Simulation summary

Crystal; Space group; Theory; Remark; Result
Al9Y3N2; P-3m1; r²SCAN; -; "unit cell volume 258.8 Å³; number of formula units Z 1"
CdScZr4; Cmmm; HSEsol; doubtful: it relaxed to a cell whose proportions differ from the given one's by over 8%; "unit cell volume 270.0 Å³; number of formula units Z 2"
ordered Sn0.5Ge2.5N4; F-43m; HSE06; -; cell volume (56 atoms) 580.4 Å³
Ag2BeGeO4; Pc; HSE06; -; "cell volume 191.5 Å³; number of atoms in the cell 16"